wurtzite ZnS [P63mc], -1.2% uniaxial strain along [11-20]
functional: r2SCAN meta-GGA
E_strain: 0.868 meV/atom
tension-positive uniaxial stress: -1.145 GPa

Y₆SeO₁₂ [R3̄]
functional: r2SCAN meta-GGA
m_h* (ab plane): 3.5 m₀
c-axis hole effective mass: 8.9 m₀

KNaPb2Br6 [R3], neutral Pb vacancy (site 2 of 2), 30-atom cell, from the pure elements
functional: r2SCAN meta-GGA
formation energy: 4.09 eV

BaHg₄Sb₂ [C2/m]
functional: MACE-MPA-0 (machine-learned potential)
remark: without LO-TO splitting
highest optical phonon frequency at Γ: 117 cm⁻¹

K₃Mn₂S₄ [C2/c]
functional: r²SCAN+rVV10
largest local spin moment inside an integration sphere: 3.80 μB
altermagnetic stabilisation energy, min E_other − min E_AM: -126 meV per magnetic atom

Sr3Zn2Bi4 [C2/m]
functional: r²SCAN+rVV10
computed energy band gap: 0.00 eV

arsenopyrite (FeAsS)
functional: r2SCAN meta-GGA
computed energy band gap: 0.83 eV
observed: band gap 0.78 eV

CaIn₂Te₄ [I422]
functional: r2SCAN meta-GGA
hole effective mass (harmonic mean over directions): 0.498 m₀

Sc2Te3 [C2/c]
functional: r2SCAN meta-GGA
remark: without LO-TO splitting
highest optical phonon frequency at Γ: 259 cm⁻¹

SrHg(SeO₃)₂ [R3̄]
functional: r2SCAN meta-GGA
computed min. direct gap: 2.80 eV
computed electronic band gap E_g with SOC included: 2.61 eV

HgZn₆S₇ [R3m]
functional: Stillinger-Weber (force field)
lowest Γ-point phonon frequency excluding acoustic modes (imaginary reported as negative): 28.82 cm⁻¹

C28H46Pb [P-1]
functional: r²SCAN+rVV10
average Bader volume per Pb atom: 31.0 Å3
average Bader volume per C atom: 9.3 Å3
average Bader volume per H atom: 7.1 Å3